Computed values

Calculations on CdZn<sub>3</sub>O<sub>4</sub> [P-4m2] (ε<sub>biax</sub> = -2.25% in the (001) plane) with WC yield an energy relative to the unstrained cell of 3.553 meV/atom and a mean in-plane stress, positive in tension of -2.034 GPa.

Calculations on CuAgB<sub>2</sub>Se<sub>4</sub> [I-4] (ε<sub>biax</sub> = +1% in the (001) plane) with PBEsol yield an energy relative to the unstrained cell of 1.076 meV/atom and a mean in-plane stress, positive in tension of 1.059 GPa.

With r2SCAN, we obtain for Ta3N5 [Cmcm] (-1.5% uniaxial strain along [001]) an energy relative to the unstrained cell of 3.289 meV/atom and a uniaxial stress, positive in tension of -5.323 GPa.

With MACE-MPA-0 (machine-learned potential), we obtain for CdZn4O5 [I4/mmm] (-2% biaxial strain in the (001) plane) an energy relative to the unstrained cell of 5.350 meV/atom and a mean in-plane stress, positive in tension of -4.169 GPa.

Calculations on zincblende BeO (ε<sub>biax</sub> = +2% in the (110) plane) with MS-B86bl yield an energy relative to the unstrained cell of 8.251 meV/atom and a mean in-plane stress, positive in tension of 9.540 GPa.

Calculations on MgZn<sub>3</sub>O<sub>4</sub> [Cmmm] (-1.2% strain applied along the [100] axis) with r2SCAN yield an energy relative to the unstrained cell of 0.970 meV/atom and a uniaxial stress, positive in tension of -2.740 GPa.

Calculations on Na<sub>2</sub>PbGeSe<sub>4</sub> [Cm] (ε<sub>biax</sub> = +1.5% in the (010) plane) with SevenNet-l3i5 (machine-learned potential) yield an energy relative to the unstrained cell of 0.666 meV/atom and a mean in-plane stress, positive in tension of 0.260 GPa.

Calculations on CsAlSeS [Ama2] (+1% strain applied along the [001] axis) with PBEsol yield an energy relative to the unstrained cell of 0.119 meV/atom and a uniaxial stress, positive in tension of 0.109 GPa.

With r2SCAN+D3(BJ), we obtain for PtCl3I [C2/m] (+2.4% biaxial strain in the (001) plane, other dimensions held) (remark: doubtful) an energy relative to the unstrained cell of 6.595 meV/atom and a mean in-plane stress, positive in tension of 1.646 GPa.

With MACE-MPA-0 (machine-learned potential), we obtain for CoB [Cmcm] ([010]–[100] shear strain: +3.38%) an energy relative to the unstrained cell of 4.477 meV/atom and a shear stress of 5.388 GPa.

With r2SCAN+SOC, we obtain for CdInGaSe<sub>2</sub>Te<sub>2</sub> [C2] (-2.4% strain applied along the [001] axis) an energy relative to the unstrained cell of 1.585 meV/atom and a uniaxial stress, positive in tension of -0.655 GPa.

Calculations on MnCo<sub>4</sub>Ga<sub>3</sub> [R-3m] (-3.6% (0001) biaxial strain, out-of-plane dimension fixed) with SevenNet-0 (machine-learned potential) yield an energy relative to the unstrained cell of 50.03 meV/atom and a mean in-plane stress, positive in tension of -20.80 GPa.